Simulation summary

When a Ni4Nb2O9(1 0 1) slab (space group Pbcn, no. 60) is calculated with r2SCAN+U, the specific surface energy is 1.37 J/m2. We ran r²SCAN on MgTiF6 (space group R-3, no. 148) (600 K) and found that its ω at 50% κph accumulation is 103 cm^-1 and its ω at 90% κph accumulation is 393 cm^-1. When SmYNBr3 (space group C2/m, no. 12) is calculated with r2SCAN+rVV10, the hole effective mass along [010] is 0.85 mₑ. When ordered BaZn2In1.5Ga0.5 (space group P-4m2, no. 115) is calculated with r²SCAN, the hyperbolic bandwidth is 0.00 eV and the mean imaginary dielectric constant ε₂ due to interband transitions at wavelengths of 800 to 2500 nm is 24. We ran GAM on Co4Pt4Ni (space group I4/mmm, no. 139) and found that its magnetic moment per atom is 1.13 Bohr magnetons per atom. When the Cl_i defect in amorphous O0.625Al0.25Hf0.125 (site average) is calculated with HSE (remark: this method failed its lab check; a learned potential made the glass), the (+1/0) CTL above the VBM is 1.79 eV, the (+1/0) CTL below the CBM is 3.94 eV, the (0/-1) CTL above the VBM is 1.36 eV, the (0/-1) CTL below the CBM is 4.37 eV, the (+1/-1) CTL above the VBM is 1.58 eV and the (+1/-1) CTL below the CBM is 4.15 eV. When ordered Ta0.5Nb0.5Pd3 (space group Pmm2, no. 25) is calculated with r²SCAN, the compression modulus is 220 GPa. We ran r²SCAN on BaAg2Ga6 (space group Immm, no. 71) and found that its Ba 5d partial density of states at the Fermi level per eV per Ba atom is 0.23, its Ag 4d partial density of states at the Fermi level per eV per Ag atom is 0.080, its Ga 4s partial density of states at the Fermi level per eV per Ga atom is 0.028 and its Ga 4p partial density of states at the Fermi level per eV per Ga atom is 0.35.